Within r²SCAN+rVV10, BaSrTeS (R3m) is found to have a ΔHf of -2.23 eV/atom.